Computed values

We ran r2SCAN meta-GGA on RbBa3BiZn2Ge3O14 [P21] and found that its total spin moment is 0.00 μB per formula unit. We ran r2SCAN+SOC on Ta5Fe [P4/mmm] (remark: other calculations of this phase find no net moment) and found that its total magnetic moment is 0.62 μB per formula unit.